Calculated properties

compound; symmetry; functional; result
TaIr₃Si₂; No. 123; HISS; "cell volume V 81.66 Å³; number of atoms in the cell 6"
Pt4CuAl; Cmmm; r²SCAN; cell volume V (Z = 2) 171.0 Å³
Ti₄Pt₃NiGe₄; No. 160; MACE-MPA-0 (machine-learned potential); "cell volume V (hexagonal axes) 624.9 Å³; number of atoms in the cell 36; volume per atom 17.36 Å³"
Sr₃Ge₂O₄Te₃; No. 160; r2SCAN+rVV10; cell volume V (hexagonal axes, Z = 3) 826.6 Å³
Ti₄CrMoNi₂; No. 123; r2SCAN+rVV10; "cell volume V (8 atoms) 111.5 Å³; volume per atom 13.94 Å³"
BaMoH6; R-3m; GGA-PBEsol; "cell volume V (hexagonal axes) 252.5 Å³; number of formula units Z 3"
Cd₆SSe₃Te₂; No. 12; LDA; "cell volume V 555.8 Å³; number of formula units Z 2"
BaPdPtIn₂; No. 129; r²SCAN; "cell volume V 245.8 Å³; number of formula units Z 2"
ReAu₁₁Bi₆Sb₁₂Te₆; No. 147; r²SCAN; "cell volume V 952.2 Å³; number of formula units Z 1"
MgY₂; No. 139; r2SCAN+SOC; cell volume V (6 atoms) 178.2 Å³
Ni₃AuIn₄; No. 229; GGA-PBEsol; "cell volume V 258.4 Å³; number of atoms in the cell 16; volume per atom 16.15 Å³"
RbScS2; R-3m; WC; "cell volume V (hexagonal axes, Z = 3) 282.4 Å³; volume per atom 23.53 Å³"
LaCo3As3; P63/mmc; GGA-PBE; "cell volume V (Z = 2) 257.5 Å³; volume per atom 18.39 Å³"
Sc₃ZnO; No. 221; SevenNet-l3i5 (machine-learned potential); cell volume V (Z = 1) 84.22 Å³
Sc₃PdSn₂; No. 123; GGA-PBEsol; "cell volume V (Z = 1) 122.8 Å³; volume per atom 20.47 Å³"
rock-salt CdTe; Fm-3m; GGA-PBEsol; cell volume V (8 atoms) 214.4 Å³